HSE06+D3 gives Ca3Sn2GeTe6 in P-3m1 a unit cell volume (12 atoms) of 359.2 Å³ and a volume per atom of 29.93 Å³. LDA predicts that CsCl-type IrGa has a unit cell volume (2 atoms) of 27.06 Å³ and a volume per atom of 13.53 Å³. PBE gives Na2EuPt2 in P-3m1 a unit-cell volume of 124.3 Å³ and a number of atoms in the cell of 5. r2SCAN predicts that RbMo3Se3 in P63/m has a unit-cell volume (Z = 2) of 345.5 Å³. r²SCAN+D3(BJ) predicts that CaTiBr5 in C2/c has a unit-cell volume of 852.1 Å³, a number of formula units Z of 4 and a volume per atom of 30.43 Å³. r2SCAN predicts that PtRh in Pmmn has a conventional cell volume of 58.04 Å³ and a number of atoms in the cell of 4. r2SCAN gives Cs2AgLuCl6 in Fm-3m a unit-cell volume (40 atoms) of 1202 Å³. PBEsol predicts that ZnHg3TeSe3 in Cm has a unit cell volume of 453.9 Å³ and a number of formula units Z of 2.